Simulation summary

Task: estimate the r²SCAN result for BaRhIrCu (R3m).
Answer: mean Bader charge (Ba) 1.30 e, mean Bader charge (Rh) -0.47 e, mean Bader charge (Ir) -0.76 e and mean Bader charge (Cu) -0.08 e

Task: estimate the r²SCAN+rVV10 result for Cs2CrSe3 (Cmcm).
Answer: mean Bader charge (Cs) 0.78 e, mean Bader charge (Cr) 1.23 e and mean Bader charge (Se) -0.93 e

Task: estimate the r²SCAN result for α-cadmium(II) chromate.
Answer: mean Bader charge (Cd) 1.46 e, mean Bader charge (Cr) 2.20 e and mean Bader charge (O) -0.92 e

Q: What does r²SCAN give for Ba8Au2Si (Cm)?
A: The mean Bader charge (Ba) is 0.74 e, the mean Bader charge (Au) is -1.84 e and the mean Bader charge (Si) is -2.20 e.

Task: estimate the r²SCAN result for Ti$_5$TaRh$_4$ (P4/mmm).
Answer: mean Bader charge (Ti) 1.34 e, mean Bader charge (Ta) -0.79 e and mean Bader charge (Rh) -1.47 e

Q: What does r²SCAN give for MgGa$_3$Sn (Pmmn)?
A: The mean Bader charge (Mg) is 1.51 e, the mean Bader charge (Ga) is -0.50 e and the mean Bader charge (Sn) is -0.01 e.

Task: estimate the r²SCAN result for Na$_6$ZnS$_4$ (P6$_3$mc).
Answer: mean Bader charge (Na) 0.84 e, mean Bader charge (Zn) 0.86 e and mean Bader charge (S) -1.48 e

Q: What does r²SCAN give for zinc orthoarsenite (Pbam)?
A: The mean Bader charge (Zn) is 1.36 e, the mean Bader charge (As) is 1.78 e and the mean Bader charge (O) is -1.27 e.

Q: What does r²SCAN give for NiCuZn (I4mm)?
A: The mean Bader charge (Ni) is -0.16 e, the mean Bader charge (Cu) is -0.05 e and the mean Bader charge (Zn) is 0.21 e.

Task: estimate the r²SCAN result for Sc$_5$MgRh$_4$ (P4/mmm).
Answer: mean Bader charge (Sc) 1.49 e and mean Bader charge (Rh) -1.82 e

Q: What does r²SCAN give for Sr$_8$RuIr$_3$O$_{16}$ (I-4)?
A: The mean Bader charge (Sr) is 1.60 e, the mean Bader charge (Ru) is 1.92 e, the mean Bader charge (Ir) is 1.68 e and the mean Bader charge (O) is -1.23 e.

Task: estimate the r²SCAN+U result for CoFeP$_4$O$_{12}$ (C2/c).
Answer: mean Bader charge (Co) 1.52 e, mean Bader charge (Fe) 1.60 e, mean Bader charge (P) 3.89 e and mean Bader charge (O) -1.56 e

Q: What does r²SCAN give for BaLaB12 (Fm-3m)?
A: The mean Bader charge (Ba) is 1.36 e, the mean Bader charge (La) is 1.82 e and the mean Bader charge (B) is -0.27 e.

Q: What does r²SCAN+rVV10 give for Sr4Pt (Cmce)?
A: The mean Bader charge (Sr) is 0.68 e and the mean Bader charge (Pt) is -2.73 e.

Q: What does r²SCAN give for Mg$_4$Pt$_2$InSi (P-6m2)?
A: The mean Bader charge (Mg) is 1.55 e, the mean Bader charge (Pt) is -2.99 e, the mean Bader charge (In) is 0.01 e and the mean Bader charge (Si) is -0.25 e.

Q: What does r²SCAN give for KSbIF3 (P-1)?
A: The mean Bader charge (K) is 0.90 e, the mean Bader charge (Sb) is 2.01 e, the mean Bader charge (I) is -0.60 e and the mean Bader charge (F) is -0.77 e.

Q: What does r²SCAN give for La$_2$NiRhGe$_4$ (Amm2)?
A: The mean Bader charge (La) is 1.54 e, the mean Bader charge (Ni) is -0.46 e, the mean Bader charge (Rh) is -0.92 e and the mean Bader charge (Ge) is -0.42 e.

Task: estimate the r²SCAN+rVV10 result for Cs$_3$NaNp$_3$S$_8$ (R-3m).
Answer: mean Bader charge (Cs) 0.81 e, mean Bader charge (Na) 0.86 e, mean Bader charge (Np) 2.05 e and mean Bader charge (S) -1.18 e

Q: What does r²SCAN+rVV10 give for Na$_2$UGeSe$_4$ (P2/m)?
A: The mean Bader charge (Na) is 0.86 e, the mean Bader charge (U) is 1.95 e, the mean Bader charge (Ge) is 0.78 e and the mean Bader charge (Se) is -1.11 e.

Task: estimate the r²SCAN+U+rVV10 result for caesium chromium tribromide (C2/c).
Answer: mean Bader charge (Cs) 0.86 e, mean Bader charge (Cr) 1.26 e and mean Bader charge (Br) -0.71 e

Task: estimate the r²SCAN+U result for MgVSiO$_5$ (Cc).
Answer: mean Bader charge (Mg) 1.78 e, mean Bader charge (V) 2.23 e, mean Bader charge (Si) 3.31 e and mean Bader charge (O) -1.46 e

Task: estimate the r²SCAN+rVV10 result for Na$_2$PuTe$_3$ (C2/m).
Answer: mean Bader charge (Na) 0.85 e, mean Bader charge (Pu) 1.64 e and mean Bader charge (Te) -1.11 e

Task: estimate the r²SCAN+rVV10 result for C14H11AgN6O3 (P-1, no. 2).
Answer: mean Bader charge (Ag) 0.65 e, mean Bader charge (C) 0.35 e, mean Bader charge (O) -0.59 e, mean Bader charge (N) -0.93 e and mean Bader charge (H) 0.17 e

Q: What does r²SCAN give for La$_5$RhAg$_2$ (Pnma)?
A: The mean Bader charge (La) is 1.02 e, the mean Bader charge (Rh) is -1.96 e and the mean Bader charge (Ag) is -1.58 e.